compound & space group & theory & volume at 300 K from a machine-learned potential including vibrational effects [Å3/atom] \\
\hline
lanthanum cobalt boride LaCo2B2 & P21/c, No. 14 & a learned potential, at 300 K with vibrations, on a structure that the potential relaxed and DFT didn't & 13.03 \\
nickel beryllium boride Ni4BeB4 & Immm, No. 71 & a learned potential, at 300 K with vibrations, on a structure that the potential relaxed and DFT didn't & 8.14 \\
PrPd2Hg4Tl3 & I-4m2 & a learned potential, at 300 K with vibrations, on a structure that the potential relaxed and DFT didn't & 23.42 \\
lanthanum palladium bromide La3PdBr3 & I4132, No. 214 & a learned potential, at 300 K with vibrations, on a structure that the potential relaxed and DFT didn't & 31.86 \\